crystal; symmetry; method; result
tetragonal Al₂GeS; I4̄2d, No. 122; HSE06; "volume of the unit cell (Z = 4) 351.2 Å³; volume per atom 21.95 Å³"
trigonal rubidium magnesium rhodium chloride RbMgRhCl₆; P312, No. 149; HSE06; volume of the unit cell (9 atoms) 257.2 Å³
hexagonal Li-Cd compound Li₅Cd₃; P6₃/mcm, No. 193; r²SCAN+rVV10; "volume of the unit cell 306.7 Å³; number of atoms in the cell 16; volume per atom 19.17 Å³"
C6H6BrN; P21/m; rVV10; "volume of the unit cell 304.9 Å³; number of formula units Z 2"
ZnSnO3; R3c; LDA; volume of the unit cell (hexagonal axes, 30 atoms) 332.5 Å³
hexagonal AlBN₂; P6̄m2, No. 187; rev-vdW-DF2; "volume of the unit cell 49.42 Å³; number of atoms in the cell 4; volume per atom 12.36 Å³"
monoclinic Te; C2/m, No. 12; LAK; "volume of the unit cell 210.5 Å³; number of atoms in the cell 6"
PdSe2O5; C2/c; HSE06+D3; volume of the unit cell (Z = 4) 458.2 Å³
rhombohedral titanium selenide TiSe₂; R3̄m, No. 166; rev-vdW-DF2; volume of the unit cell (hexagonal axes, Z = 3) 200.4 Å³
orthorhombic Sc-Pt-Ga compound ScPt₂Ga; Cmcm, No. 63; r2SCAN; "volume of the unit cell 265.0 Å³; number of atoms in the cell 16"
monoclinic Zr₂TiSSe₅; Cm, No. 8; rVV10; volume of the unit cell (18 atoms) 439.7 Å³
monoclinic platinum tantalum selenide PtTaSe₄; C2/m, No. 12; rev-vdW-DF2; volume of the unit cell (Z = 2) 270.2 Å³
trigonal hafnium titanium tin carbide HfTiSn₂C₄; P3m1, No. 156; r2SCAN; "volume of the unit cell 122.7 Å³; number of atoms in the cell 8; volume per atom 15.34 Å³"
orthorhombic Ga₄P₃As; Amm2, No. 38; PBE; "volume of the unit cell 351.4 Å³; number of atoms in the cell 16"
triclinic Cd₆ZnHgS₆Te₂; P1, No. 1; SevenNet-l3i5 (machine-learned potential); "volume of the unit cell 445.7 Å³; number of formula units Z 1"
Ti2Si; I4/mcm; r2SCAN; volume of the unit cell (Z = 4) 185.0 Å³